Computed values

## Ga<sub>3</sub>Pt<sub>4</sub>La<sub>2</sub>Si in P-4m2, No. 115
DFT (r2SCAN) results
La 5d PDOS at E<sub>F</sub> (states/eV/La atom): 0.67
La 4f PDOS at E<sub>F</sub> (states/eV/La atom): 0.073
Pt 5d PDOS at E<sub>F</sub> (states/eV/Pt atom): 0.36
Ga 4s PDOS at E<sub>F</sub> (states/eV/Ga atom): 0.055
Ga 4p PDOS at E<sub>F</sub> (states/eV/Ga atom): 0.50
Si 3p PDOS at E<sub>F</sub> (states/eV/Si atom): 0.21

## RhMg<sub>4</sub>Y in Pmma, No. 51
DFT (r2SCAN) results
Y 4d PDOS at E<sub>F</sub> (states/eV/Y atom): 1.25
Rh 4d PDOS at E<sub>F</sub> (states/eV/Rh atom): 0.43

## SnMn<sub>6</sub>CrN<sub>2</sub> in P4/mmm, No. 123
DFT (r2SCAN) results
Cr 3d PDOS at E<sub>F</sub> (states/eV/Cr atom): 0.39
Mn 3d PDOS at E<sub>F</sub> (states/eV/Mn atom): 0.48
Sn 5s PDOS at E<sub>F</sub> (states/eV/Sn atom): 0.029
Sn 5p PDOS at E<sub>F</sub> (states/eV/Sn atom): 0.19
N 2p PDOS at E<sub>F</sub> (states/eV/N atom): 0.060

## Mo<sub>5</sub>V<sub>6</sub>Ta in Cmmm, No. 65
DFT (r2SCAN) results
Ta 5d PDOS at E<sub>F</sub> (states/eV/Ta atom): 0.89
V 3d PDOS at E<sub>F</sub> (states/eV/V atom): 0.91
Mo 4d PDOS at E<sub>F</sub> (states/eV/Mo atom): 0.58

## Zr4IrZn in I422
DFT (r2SCAN) results
Zr 4d PDOS at E<sub>F</sub> (states/eV/Zr atom): 1.08
Ir 5d PDOS at E<sub>F</sub> (states/eV/Ir atom): 0.32
Zn 3d PDOS at E<sub>F</sub> (states/eV/Zn atom): 0.025

## BaLa2CrN4 in Cmcm
DFT (r2SCAN) results
Ba 5d PDOS at E<sub>F</sub> (states/eV/Ba atom): 0.072
La 5d PDOS at E<sub>F</sub> (states/eV/La atom): 0.13
La 4f PDOS at E<sub>F</sub> (states/eV/La atom): 0.021
Cr 3d PDOS at E<sub>F</sub> (states/eV/Cr atom): 0.59
N 2p PDOS at E<sub>F</sub> (states/eV/N atom): 0.083

## CuMnTi<sub>2</sub> in Fm-3m, No. 225
DFT (r2SCAN) results
Ti 3d PDOS at E<sub>F</sub> (states/eV/Ti atom): 0.98
Mn 3d PDOS at E<sub>F</sub> (states/eV/Mn atom): 0.59
Cu 3d PDOS at E<sub>F</sub> (states/eV/Cu atom): 0.26

## Au<sub>2</sub>CuPt in P4mm, No. 99
DFT (r2SCAN) results
Pt 5d PDOS at E<sub>F</sub> (states/eV/Pt atom): 0.46
Cu 3d PDOS at E<sub>F</sub> (states/eV/Cu atom): 0.16
Au 5d PDOS at E<sub>F</sub> (states/eV/Au atom): 0.096

## Zn<sub>6</sub>Ir<sub>11</sub>B<sub>5</sub> in Pmm2, No. 25
DFT (r2SCAN) results
Ir 5d PDOS at E<sub>F</sub> (states/eV/Ir atom): 0.35
Zn 3d PDOS at E<sub>F</sub> (states/eV/Zn atom): 0.013
B 2p PDOS at E<sub>F</sub> (states/eV/B atom): 0.11

## Pd<sub>6</sub>La<sub>2</sub>SbP in Pmmn, No. 59
DFT (r2SCAN) results
La 5d PDOS at E<sub>F</sub> (states/eV/La atom): 0.58
La 4f PDOS at E<sub>F</sub> (states/eV/La atom): 0.050
Pd 4d PDOS at E<sub>F</sub> (states/eV/Pd atom): 0.17
Sb 5s PDOS at E<sub>F</sub> (states/eV/Sb atom): 0.071
Sb 5p PDOS at E<sub>F</sub> (states/eV/Sb atom): 0.31
P 3p PDOS at E<sub>F</sub> (states/eV/P atom): 0.22

## ZnHfCaSb<sub>3</sub> in P2<sub>1</sub>/m, No. 11
r2SCAN+rVV10 results
Ca 3d PDOS at E<sub>F</sub> (states/eV/Ca atom): 0.13
Hf 5d PDOS at E<sub>F</sub> (states/eV/Hf atom): 0.29
Zn 3d PDOS at E<sub>F</sub> (states/eV/Zn atom): 0.006
Sb 5s PDOS at E<sub>F</sub> (states/eV/Sb atom): 0.014
Sb 5p PDOS at E<sub>F</sub> (states/eV/Sb atom): 0.31

## AuAs4 in P21/c
DFT (r2SCAN) results
Au 5d PDOS at E<sub>F</sub> (states/eV/Au atom): 0.20
As 4s PDOS at E<sub>F</sub> (states/eV/As atom): 0.042
As 4p PDOS at E<sub>F</sub> (states/eV/As atom): 0.23

## Sn<sub>4</sub>Co in P4/mmm, No. 123
DFT (r2SCAN) results
Co 3d PDOS at E<sub>F</sub> (states/eV/Co atom): 0.70
Sn 5s PDOS at E<sub>F</sub> (states/eV/Sn atom): 0.069
Sn 5p PDOS at E<sub>F</sub> (states/eV/Sn atom): 0.24

## Al<sub>2</sub>Au<sub>9</sub>Sr in I4<sub>1</sub>/amd, No. 141
DFT (r2SCAN) results
Sr 4d PDOS at E<sub>F</sub> (states/eV/Sr atom): 0.46
Au 5d PDOS at E<sub>F</sub> (states/eV/Au atom): 0.099
Al 3p PDOS at E<sub>F</sub> (states/eV/Al atom): 0.51

## La2NF2 in P-3m1
r2SCAN+rVV10 results
La 5d PDOS at E<sub>F</sub> (states/eV/La atom): 0.68
La 4f PDOS at E<sub>F</sub> (states/eV/La atom): 0.13
N 2p PDOS at E<sub>F</sub> (states/eV/N atom): 0.033
F 2p PDOS at E<sub>F</sub> (states/eV/F atom): 0.034

## Tl<sub>2</sub>MgCa in Fm-3m, No. 225
DFT (r2SCAN) results
Ca 3d PDOS at E<sub>F</sub> (states/eV/Ca atom): 0.13
Tl 6s PDOS at E<sub>F</sub> (states/eV/Tl atom): 0.063
Tl 6p PDOS at E<sub>F</sub> (states/eV/Tl atom): 0.25

## Rh<sub>4</sub>GeAs<sub>3</sub> in Pm, No. 6
DFT (r2SCAN) results
Rh 4d PDOS at E<sub>F</sub> (states/eV/Rh atom): 0.50
Ge 4s PDOS at E<sub>F</sub> (states/eV/Ge atom): 0.042
Ge 4p PDOS at E<sub>F</sub> (states/eV/Ge atom): 0.14
As 4s PDOS at E<sub>F</sub> (states/eV/As atom): 0.061
As 4p PDOS at E<sub>F</sub> (states/eV/As atom): 0.23

## Cr4Mn in I4/m
DFT (r2SCAN) results
Cr 3d PDOS at E<sub>F</sub> (states/eV/Cr atom): 0.44
Mn 3d PDOS at E<sub>F</sub> (states/eV/Mn atom): 0.54

## Ag<sub>2</sub>Mg<sub>3</sub>Ba<sub>2</sub> in C2/m, No. 12
DFT (r2SCAN) results
Ba 5d PDOS at E<sub>F</sub> (states/eV/Ba atom): 1.05
Ag 4d PDOS at E<sub>F</sub> (states/eV/Ag atom): 0.029

## Ga<sub>4</sub>Rh<sub>2</sub>La<sub>3</sub> in C2/m, No. 12
DFT (r2SCAN) results
La 5d PDOS at E<sub>F</sub> (states/eV/La atom): 0.93
La 4f PDOS at E<sub>F</sub> (states/eV/La atom): 0.094
Rh 4d PDOS at E<sub>F</sub> (states/eV/Rh atom): 0.48
Ga 4s PDOS at E<sub>F</sub> (states/eV/Ga atom): 0.056
Ga 4p PDOS at E<sub>F</sub> (states/eV/Ga atom): 0.44

## SrNiSnAs in Cmcm
DFT (r2SCAN) results
Sr 4d PDOS at E<sub>F</sub> (states/eV/Sr atom): 0.27
Ni 3d PDOS at E<sub>F</sub> (states/eV/Ni atom): 0.63
Sn 5s PDOS at E<sub>F</sub> (states/eV/Sn atom): 0.092
Sn 5p PDOS at E<sub>F</sub> (states/eV/Sn atom): 0.35
As 4s PDOS at E<sub>F</sub> (states/eV/As atom): 0.035
As 4p PDOS at E<sub>F</sub> (states/eV/As atom): 0.49

## Ga<sub>2</sub>CuNb in P4/mmm, No. 123
DFT (r2SCAN) results
Nb 4d PDOS at E<sub>F</sub> (states/eV/Nb atom): 0.51
Cu 3d PDOS at E<sub>F</sub> (states/eV/Cu atom): 0.066
Ga 4s PDOS at E<sub>F</sub> (states/eV/Ga atom): 0.014
Ga 4p PDOS at E<sub>F</sub> (states/eV/Ga atom): 0.085

## Li2CuSn2 in I41/amd
DFT (r2SCAN) results
Cu 3d PDOS at E<sub>F</sub> (states/eV/Cu atom): 0.10
Sn 5s PDOS at E<sub>F</sub> (states/eV/Sn atom): 0.037
Sn 5p PDOS at E<sub>F</sub> (states/eV/Sn atom): 0.49

## Bi<sub>4</sub>Rh<sub>6</sub>Ba in P-6m2, No. 187
DFT (r2SCAN) results
Ba 5d PDOS at E<sub>F</sub> (states/eV/Ba atom): 0.26
Rh 4d PDOS at E<sub>F</sub> (states/eV/Rh atom): 0.64
Bi 6s PDOS at E<sub>F</sub> (states/eV/Bi atom): 0.021
Bi 6p PDOS at E<sub>F</sub> (states/eV/Bi atom): 0.28

## PtV<sub>2</sub>N in P6<sub>3</sub>/mmc, No. 194
DFT (r2SCAN) results
V 3d PDOS at E<sub>F</sub> (states/eV/V atom): 0.89
Pt 5d PDOS at E<sub>F</sub> (states/eV/Pt atom): 0.56
N 2p PDOS at E<sub>F</sub> (states/eV/N atom): 0.069

## V<sub>6</sub>SiSb in Pm-3, No. 200
DFT (r2SCAN) results
V 3d PDOS at E<sub>F</sub> (states/eV/V atom): 1.25
Si 3p PDOS at E<sub>F</sub> (states/eV/Si atom): 0.12
Sb 5s PDOS at E<sub>F</sub> (states/eV/Sb atom): 0.011
Sb 5p PDOS at E<sub>F</sub> (states/eV/Sb atom): 0.092

## La4RhAsTe2 in P2/m
r2SCAN+rVV10 results
Te 5p PDOS at E<sub>F</sub> (states/eV/Te atom): 0.079

## Ag4Cl3F2 in C2/c
DFT (r2SCAN) results
Ag 4d PDOS at E<sub>F</sub> (states/eV/Ag atom): 0.29
Cl 3p PDOS at E<sub>F</sub> (states/eV/Cl atom): 0.24
F 2p PDOS at E<sub>F</sub> (states/eV/F atom): 0.17

## Ba<sub>5</sub>Si<sub>3</sub> in P4/ncc, No. 130
DFT (r2SCAN) results
Ba 5d PDOS at E<sub>F</sub> (states/eV/Ba atom): 0.28
Si 3p PDOS at E<sub>F</sub> (states/eV/Si atom): 0.33

## SrBiPtO6 in P312
DFT (r2SCAN) results
Sr 4d PDOS at E<sub>F</sub> (states/eV/Sr atom): 0.049
Bi 6s PDOS at E<sub>F</sub> (states/eV/Bi atom): 0.018
Bi 6p PDOS at E<sub>F</sub> (states/eV/Bi atom): 0.041
Pt 5d PDOS at E<sub>F</sub> (states/eV/Pt atom): 1.28
O 2p PDOS at E<sub>F</sub> (states/eV/O atom): 0.41

## ZnCu<sub>2</sub>Ti<sub>3</sub> in P2/m, No. 10
DFT (r2SCAN) results
Ti 3d PDOS at E<sub>F</sub> (states/eV/Ti atom): 0.83
Cu 3d PDOS at E<sub>F</sub> (states/eV/Cu atom): 0.11
Zn 3d PDOS at E<sub>F</sub> (states/eV/Zn atom): 0.016

## PtVS2 in R-3m
DFT (r2SCAN) results
Pt 5d PDOS at E<sub>F</sub> (states/eV/Pt atom): 0.43
V 3d PDOS at E<sub>F</sub> (states/eV/V atom): 0.56
S 3p PDOS at E<sub>F</sub> (states/eV/S atom): 0.079